Simulation summary

compound; symmetry; system; method; heat of solution of molybdenum on the titanium sublattice [eV]; ΔH_sol(Mo on Ti site) at saturation [eV]; change in supercell volume on replacing one titanium atom with molybdenum [Å³]
C40 titanium disilicide; P6222; isolated Mo solute atom; r2SCAN meta-GGA; -1.67; -0.26; -2.9